We ran DFT (r2SCAN) on ReMoPAs3 (Cm) and found that its volume of the conventional unit cell is 194.2 Å³, its number of atoms in the cell is 12 and its volume per atom is 16.19 Å³.

When monoclinic PtNi3Ti3Sb4 (Cm) is calculated with DFT (r2SCAN), the unit cell volume (22 atoms) is 419.1 Å³.

When cubic GaWBa2O6 (Fm-3m) is calculated with DFT-PBEsol, the volume of the unit cell (Z = 4) is 510.1 Å³ and the volume per atom is 12.75 Å³.

We ran PBE0 on Sc2O3 (R-3c) and found that its unit-cell volume (hexagonal axes, Z = 6) is 348.9 Å³.

We ran r²SCAN+rVV10 on Y2Ni12P7 (P-6) and found that its unit cell volume is 254.1 Å³ and its number of formula units Z is 1.

We ran hybrid DFT (HSE06) on tetragonal GeNb2GaSb2 (P-4m2) and found that its conventional cell volume (Z = 1) is 113.0 Å³ and its volume per atom is 18.84 Å³.

We ran hybrid DFT (HSE06) on tetragonal Ga3In3Pt2Zr8 (I4/mmm) and found that its unit cell volume is 632.5 Å³ and its number of formula units Z is 2.

When orthorhombic Au2HgI4 (C222) is calculated with r²SCAN+rVV10, the unit cell volume is 499.5 Å³, the number of formula units Z is 2 and the volume per atom is 35.68 Å³.

We ran MACE-MPA-0 (machine-learned potential) on MnRu3In4Sn4 (P4) and found that its cell volume V (12 atoms) is 247.0 Å³.

We ran PET-MAD-S 1.6 (machine-learned potential) on quartz (SiO2) (P3_121) and found that its volume of the unit cell (Z = 3) is 113.8 Å³.

When rhombohedral NbBiSr2O6 (R3) is calculated with DFT (r2SCAN), the unit cell volume (hexagonal axes, 30 atoms) is 458.1 Å³ and the volume per atom is 15.27 Å³.

When stannite SnCdCu2S4 (I-42m) is calculated with HISS, the unit cell volume is 340.0 Å³ and the number of formula units Z is 2.

When tetragonal Ga4RhLaGe2 (P4/mmm) is calculated with BEEF-vdW, the unit cell volume is 158.8 Å³, the number of formula units Z is 1 and the volume per atom is 19.86 Å³.

We ran DFT (r2SCAN) on kyanite (Al2SiO5) (P-1) and found that its cell volume (Z = 4) is 293.4 Å³.

When CdHg2ZnTe4 (P-4m2) is calculated with hybrid DFT (HSE06), the cell volume (8 atoms) is 269.3 Å³ and the volume per atom is 33.67 Å³.

When A15 SnZr3 (Pm-3n) is calculated with HSE12, the conventional cell volume (Z = 2) is 178.0 Å³.

When 211 MAX phase AlTi2C is calculated with OFR2, the volume of the unit cell is 109.8 Å³ and the number of formula units Z is 2.

When cubic AlPtTiLi (F-43m) is calculated with PET-OMat-S (machine-learned potential), the unit cell volume (Z = 4) is 231.5 Å³.

We ran r²SCAN+D3(BJ) on AsP3O4F4 (P1) and found that its unit cell volume is 190.0 Å³ and its number of formula units Z is 1.

We ran DFT (r2SCAN) on trigonal Hg2SSe (P3m1) and found that its unit-cell volume is 112.2 Å³, its number of formula units Z is 1 and its volume per atom is 28.06 Å³.

When tetragonal Rh4VNb3 (I4/mmm) is calculated with PET-OMat-S (machine-learned potential), the cell volume V is 247.8 Å³ and the number of atoms in the cell is 16.

When monoclinic Cd4S2SeTe (Pm) is calculated with Stillinger-Weber (force field), the unit cell volume is 221.2 Å³ and the number of formula units Z is 1.

We ran DFT-PBE on trigonal Ti3ZrO8 (P3m1) and found that its unit-cell volume (12 atoms) is 314.9 Å³ and its volume per atom is 26.24 Å³.

When tetragonal AlRhIrTi (I-4m2) is calculated with DFT-PBEsol, the cell volume is 111.7 Å³ and the number of atoms in the cell is 8.

We ran DFT-PBE on orthorhombic Mo2NbTi (Imm2) and found that its unit cell volume (Z = 2) is 131.5 Å³.

We ran PBEsol+D3(BJ) on anti-Ruddlesden–Popper Ca4As2O and found that its conventional cell volume is 298.5 Å³, its number of atoms in the cell is 14 and its volume per atom is 21.32 Å³.

We ran DFT (r2SCAN) on BeAl2GeAs4 (I-42m) and found that its volume of the conventional unit cell (16 atoms) is 342.4 Å³ and its volume per atom is 21.40 Å³.

We ran MACE-MPA-0 (machine-learned potential) on trigonal SnAl5La3O14 (P321) and found that its cell volume V (23 atoms) is 299.0 Å³.

We ran DFT (r2SCAN) on rhombohedral SnGeSi2 (R32) and found that its cell volume (hexagonal axes) is 6022 Å³ and its number of formula units Z is 60.

When orthorhombic Si3Ge2Sn (Imm2) is calculated with PET-OMAD-S (machine-learned potential), the volume of the conventional unit cell is 275.8 Å³ and the number of atoms in the cell is 12.

We ran hybrid DFT (HSE06) on tetragonal AlInNi2Pt2Ti2 (P-4m2) and found that its unit cell volume (8 atoms) is 116.8 Å³.

We ran DFT (r2SCAN) on YCo2Ga3 (P6/mmm) and found that its cell volume V is 278.5 Å³ and its number of atoms in the cell is 18.